Computed values

According to PBE0, Y5Sn3 (space group P63/mcm) has a net moment of 0.00 μB/formula unit. According to r2SCAN+D4, HBrO3 (space group Cc, monoclinic) has a net moment of 0.00 μB/formula unit. According to DFT-r2SCAN, ZrHfC (space group R-3m, rhombohedral) has a net moment of 0.00 μB/formula unit. According to DFT-r2SCAN, Mn4YBaP4 (space group P4/mmm, tetragonal) has a net moment of 0.00 μB/formula unit. According to WC, VSe (space group Fm-3m) (remark: not the ground state) has a net moment of 2.76 μB/formula unit. According to DFT-r2SCAN, LaSiO (space group R-3m) has a net moment of 0.00 μB/formula unit. At the DFT-r2SCAN level, IrMoTa2 (space group P4_2/mmc, tetragonal) shows a net moment of 0.00 μB/formula unit. At the rev-vdW-DF2 level, H4CuO2F2 (space group C2/m, monoclinic) (remark: other calculations of this phase find no net moment) shows a net moment of 1.00 μB/formula unit. At the BEEF-vdW level, PtFe3 (space group Pm-3n, cubic) shows a net moment of 8.89 μB/formula unit. According to DFT-r2SCAN, PbVO2 (space group R-3m, rhombohedral) (remark: another spin order may be lower) has a net moment of 1.84 μB/formula unit. At the r2SCAN+rVV10 level, Sc2Ca2CSb2 (space group I4/mmm, tetragonal) shows a net moment of 0.00 μB/formula unit. At the DFT-HSE06 level, 2H-YCuO2 (space group P63/mmc) shows a net moment of 0.00 μB/formula unit. At the r2SCAN+rVV10 level, Al4PtCoRu2 (space group Cmmm, orthorhombic) shows a net moment of 0.46 μB/formula unit. At the r2SCAN+rVV10 level, Bi5Se5S2 (space group C2/m, monoclinic) shows a net moment of 0.00 μB/formula unit. At the r2SCAN+rVV10 level, CoPd (space group R-3m, rhombohedral) shows a net moment of 2.28 μB/formula unit. At the DFT-r2SCAN level, Ga35ZnN36 (space group P3m1, trigonal) shows a net moment of 0.00 μB/formula unit.